TiFeO3 (Cmcm) | SevenNet-l3i5 (machine-learned potential) | cell volume (20 atoms) 202.6 Å³ | volume per atom 10.13 Å³
pyrite-type magnesium dioxide | r2SCAN | unit cell volume (Z = 4) 112.9 Å³
NiTi6N7 (R-3) | r2SCAN | unit-cell volume (hexagonal axes, 42 atoms) 396.5 Å³
Y2Mn2O5 (Cmcm) | r2SCAN+U | volume of the unit cell (Z = 4) 454.7 Å³
Zr3Rh2In3 (P-62m) | PBEsol | cell volume 156.3 Å³ | number of atoms in the cell 8
Zr2Pt2GaSb (I-42d) | r2SCAN+rVV10 | cell volume V (Z = 4) 492.8 Å³
CuPS (Pnma) | PET-OMAD-S (machine-learned potential) | unit-cell volume (Z = 4) 202.5 Å³
TaWMo2S8 (P3m1) | HSE06+D3(BJ) | cell volume V 204.6 Å³ | number of atoms in the cell 12 | volume per atom 17.05 Å³